{"formula": "layered lithium cobalt oxide", "sg": "R-3m, rhombohedral", "xc": "r2SCAN+U", "cell volume V (hexagonal axes) [Å³]": 95.52, "number of formula units Z": 3}
{"formula": "Sc3Cd2In", "sg": "P4/mmm", "xc": "LDA", "cell volume V (Z = 1) [Å³]": 122.7}
{"formula": "NaCoFeO3", "sg": "Cc, monoclinic", "xc": "r2SCAN+U", "cell volume V (Z = 4) [Å³]": 311.5}
{"formula": "Ni5(Se2O5)2(HSeO3)2Cl4", "sg": "C2/c, monoclinic", "xc": "r2SCAN+U", "cell volume V (Z = 4) [Å³]": 2068, "volume per atom [Å³]": 15.67}
{"formula": "Ta3Nb2Se4", "sg": "Cm", "xc": "GGA-PBEsol", "cell volume V (Z = 2) [Å³]": 327.0}
{"formula": "Pt2CuAl", "sg": "I4/mmm, tetragonal", "xc": "OFR2", "cell volume V [Å³]": 109.1, "number of formula units Z": 2, "volume per atom [Å³]": 13.64}
{"formula": "ScGaN2", "sg": "R-3m, rhombohedral", "xc": "TPSS", "cell volume V (hexagonal axes) [Å³]": 126.6, "number of formula units Z": 3}
{"formula": "Si2Se3S", "sg": "C2, monoclinic", "xc": "PBEsol+D3(BJ)", "cell volume V [Å³]": 273.2, "number of formula units Z": 2}